Benchmark for hexagonal VSi2

Debye temperature. Experiment gives 660 K (calorimetric, low-temperature specific heat), 665 K (calorimetric, low-temperature specific heat) and 560 K (calorimetric). Calculations give 792.5 K with DFT (PBE), 762.1 K with PET-OMAD-S (machine-learned potential), 827.9 K with DFT (LDA), 826 K with DFT (r2SCAN), 813.4 K with DFT (PBEsol) and 797.1 K with MACE-MPA-0 (machine-learned potential).

Plasma energy. In the lab it is 2.75 eV (optical) and 2.7 eV (optical). Calculations give 2.79 eV with DFT (r2SCAN) and 2.82 eV with r2SCAN, from the optical spectrum.

Entropy at 300 K. In the lab it is 14 cal/(mol K) (standard entropy, 298 K) and 59 J/(mol K) (standard entropy, hexagonal, 298 K). Calculations give 56.4 J/(K mol VSi2) with PET-OMAD-S (machine-learned potential) and 55.83 J/(K mol VSi2) with DFT (PBEsol).

Resistivity at 300 K. Experiment gives 66.5 μΩ cm (hexagonal), 67 μΩ cm and 66 μΩ cm (hexagonal). Calculations give 47.59 μΩ cm with DFT (PBEsol) and 50.53 μΩ cm with DFT (r2SCAN).

Formation energy. Experiment gives -30 kcal/mol, or -0.434 eV/atom (formation enthalpy, 298 K), -125.52 kJ/mol, or -0.43364 eV/atom (formation enthalpy, 298 K) and -122.2 kJ/mol, or -0.4222 eV/atom (formation enthalpy, hexagonal, 298 K). Calculations give -0.482 eV/atom with PET-OMat-S (machine-learned potential), -0.538 eV/atom with hybrid DFT (HSE06), -0.533 eV/atom with vdW-DF-cx, -0.467 eV/atom with rMS-RPBEl, -0.465 eV/atom with DFT (r2SCAN), -0.396 eV/atom with RPA@r2SCAN, -0.349 eV/atom with r2SCAN-L, -0.531 eV/atom with r2SCAN+D3(BJ), -0.462 eV/atom with PET-MAD-S 1.6 (machine-learned potential), -0.486 eV/atom with DFT (PBE), -0.345 eV/atom with rVV10, -0.593 eV/atom with DFT (PBEsol), -0.298 eV/atom with optB88-vdW and -0.486 eV/atom with MACE-MPA-0 (machine-learned potential).